DFT results

When Rb3TcH6 (space group Fm-3m) is calculated with PBEsol+DMFT, the largest lasting magnetic moment of any d shell in the paramagnetic regime is 2.098 μ_B and the largest instantaneous d-electron local moment is 2.375 μ_B. When Cu3AsTe4 (space group Pm) is calculated with r2SCAN-L, the electronic density of states near the Fermi level (within about 0.2 eV) is 0.553 states/eV per atom. We ran r2SCAN+rVV10 on ruthenium tetrabromide (RuBr4) (space group Cmmm) and found that its distance between the nearest ruthenium and bromine atoms is 2.41 Å. When Ru3Si (space group Fm-3m) (same cell size and shape as Fe3Si) is calculated with PET-OMat-S (machine-learned potential) (remark: without LO-TO splitting), the highest-frequency Γ mode without LO–TO splitting is 394 cm^-1. We ran r2SCAN on Mg2Be4S3Se3 (space group P3m1) and found that its density is 3.121 g/cc, its mean distance to the closest neighbouring atom is 2.190 Å, its unit cell dimension a is 3.721 Å, its lattice parameter c is 18.53 Å and its mean distance between the magnesium site and the 4 closest atoms is 2.419 Å. When CeYBr5 (space group P21/m) is calculated with r2SCAN+rVV10, the magnetisation μ_0M is 0.11 T. We ran r2SCAN on SrCuMn2Se4 (space group Cmcm) and found that its magnitude of the Cu quadrupole coupling constant is 14.1 MHz, its highest pure quadrupole resonance frequency of copper is 8.00 MHz, its zz component of the Mn electric-field-gradient tensor in its principal axis system is 0.51 ×10²¹ V/m², its EFG asymmetry (Mn) is 0.10, its magnitude of the Mn quadrupole coupling constant is 4.04 MHz and its highest pure quadrupole resonance frequency of manganese is 1.21 MHz. We ran r2SCAN+rVV10 shifted to the HSE06 gap on C8H8BrN3O2S (space group P-1) and found that its refractive index at 589 nm in a direction 42° from the a axis is 1.66, its index of refraction at 48° to the b-axis for a wavelength of 589 nm is 1.92 and its index of refraction at 47° to the b-axis for a wavelength of 589 nm is 2.03. We ran r2SCAN+rVV10 with HSE06 band edges on a FeP2(010)/CdCN2(01-12) stack and found that its valence band discontinuity ΔE_v (positive if higher in FeP2) is 0.395 eV and its conduction band discontinuity ΔE_c (positive if higher in FeP2) is -1.59 eV. When CsCl-type LiPd (+1% isotropic strain within the (111) plane) is calculated with HSE06, the electronic density of states near the Fermi level (within about 0.2 eV) is 0.164 states/eV per atom, the average electron speed at the Fermi level is 13.83 10⁵ m/s, the ΔE vs. the undeformed cell is 0.941 meV atom⁻¹ and the average in-plane stress (tensile positive) is 1.266 GPa. We ran r2SCAN on Ag2Pt3O8 (space group C2/m) (remark: metallic, and in good metals electrons carry most of the heat) and found that its K/μ is 3.47, its longitudinal wave speed c_L is 4.11 km s⁻¹, its transverse acoustic velocity is 1.87 km s⁻¹, its average elastic wave velocity v_m is 2.11 km s⁻¹, its θ_D is 267 K and its κ_min is 0.79 W m⁻¹ K⁻¹. When Fe7Zn (space group I4/mmm) is calculated with r2SCAN, the orbital-resolved DOS at E_F for Fe 3d (eV⁻¹ per Fe atom) is 0.61 and the orbital-resolved DOS at E_F for Zn 3d (eV⁻¹ per Zn atom) is 0.022.